First-principles data

| compound | space group | theory | result |
|---|---|---|---|
| PdO2F2 | P-1, triclinic | rev-vdW-DF2 | cell volume V 128.1 Å³; number of formula units Z 2; volume per atom 12.81 Å³ |
| CdZnS2 | P3m1, trigonal | WC | cell volume V (4 atoms) 87.55 Å³ |
| CoAg | Cmmm, orthorhombic | EAM (force field) | cell volume V (Z = 2) 57.19 Å³ |
| LuYAl2O6 | P4/mmm, tetragonal | DFT (PBE) | cell volume V 101.1 Å³; number of atoms in the cell 10; volume per atom 10.11 Å³ |
| Ba4CuNiTi2O12 | Cm, monoclinic | r2SCAN meta-GGA | cell volume V 520.8 Å³; number of atoms in the cell 40; volume per atom 13.02 Å³ |
| Ru3Ir | P63/mmc, hexagonal | r2SCAN meta-GGA | cell volume V 109.2 Å³; number of formula units Z 2 |
| Co2HfGe2 | I4/mmm, tetragonal | mBEEF | cell volume V 137.7 Å³; number of formula units Z 2; volume per atom 13.77 Å³ |
| cubic barium titanate | - | vdW-DF-cx | cell volume V (Z = 1) 63.29 Å³ |